Computed values

SrAg10Zn2 (space group Fmmm); r²SCAN; single-crystal elastic constant C44 41.1 GPa; single-crystal elastic constant C55 16.1 GPa; single-crystal elastic constant C66 17.1 GPa
Mn5CrO12 (space group C2/m); r²SCAN+U+rVV10; single-crystal elastic constant C44 12.4 GPa; single-crystal elastic constant C55 12.4 GPa; single-crystal elastic constant C66 124 GPa; single-crystal elastic constant C15 3.6 GPa; single-crystal elastic constant C25 -3.5 GPa; single-crystal elastic constant C35 -0.1 GPa